Computed values

Li7CuGa8S16 (space group P-4) by r²SCAN+rVV10 -> cell volume 622.7 Å³, number of formula units Z 1
Pd8Cu (space group I4/mmm, #139) by vdW-DF3-opt1 -> cell volume 260.2 Å³, number of atoms in the cell 18, volume per atom 14.46 Å³
Si2N2O (disilicon dinitride oxide) (space group Cmc2_1, #36) by MACE-MPA-0+D3(BJ) (machine-learned potential) -> cell volume 237.9 Å³, number of atoms in the cell 20
angelellite (Fe4O3(AsO4)2) by r²SCANh -> cell volume (Z = 1) 188.5 Å³
RbLuS2 (space group P63/mmc) by rev-vdW-DF2 -> cell volume (8 atoms) 205.7 Å³
MnMoRh2 (space group P4/mmm) by SevenNet-l3i5 (machine-learned potential) (remark: not the ground state) -> cell volume (12 atoms) 170.5 Å³, volume per atom 14.21 Å³
ordered Hf1.5Zr0.5N (space group Pm, #6) by r2SCAN -> cell volume 93.12 Å³, number of atoms in the cell 6
AlAg (space group Pm-3m, #221) by EAM (force field) -> cell volume (Z = 1) 35.80 Å³
Ta (elemental tantalum) (space group Im-3m, #229) by LDA -> cell volume (2 atoms) 34.26 Å³
AgInGeSe4 (space group I-4, #82) by r²SCAN+rVV10 -> cell volume 364.1 Å³, number of atoms in the cell 14
Cu3FePdNi3 (space group P4mm) by PBEsol -> cell volume (8 atoms) 91.22 Å³
InGaZnO4 (space group R3m) by MACE-MPA-0 (machine-learned potential) -> cell volume (hexagonal axes, 21 atoms) 256.4 Å³, volume per atom 12.21 Å³